Calculations on amorphous Si69La13Y12Sc6 oxide with r2SCAN (remark: a learned potential made the glass) yield a formation energy per atom (ΔEf) of -3.159 eV/atom.
With r2SCAN+D3, we obtain for amorphous Ga0.07Sb0.17Te0.152Se0.608 (remark: a learned potential made the glass) a formation energy per atom (ΔEf) of -0.131 eV/atom.
Calculations on amorphous SiScOxNy (Si:Sc = 90:10, O:N = 63:37) with r2SCAN (remark: a learned potential made the glass) yield a formation energy per atom (ΔEf) of -2.180 eV/atom.